antiperovskite InLa3O [Pm-3m]; PET-OMat, quasi-harmonic to first order, on a structure that the potential relaxed and DFT didn't; αL (directional avg., 300 K, ML potential): 11.3 ppm/K; mean linear thermal expansion coefficient from 300 to 1000 K predicted by a machine-learning potential: 11.8 ppm/K; MLIP-predicted mode-averaged Gruneisen parameter at T = 300 K: 1.46; constant-volume temperature derivative of pressure at 300 K from a machine-learned force field: 2.18 MPa/K; lattice thermal expansion coefficient (1/a)(da/dT) at 300 K with an ML potential: 11.3 ppm/K; linear thermal expansivity parallel to b at T = 300 K (machine-learned force field): 11.3 ppm/K
BS [P4_2/m]; HSE06 hybrid DFT; theoretical smallest direct gap: 3.05 eV
C2NbSi [P-4m2]; DFT (PBE); lowest zone-center optical phonon frequency (negative if imaginary): 201.7 cm⁻¹
Se2W, free-standing 2D crystal, double layer, 180° relative rotation, Se facing a hollow of the other layer; DFT-LDA; interlayer binding energy of the bilayer: 0.151 J/m^2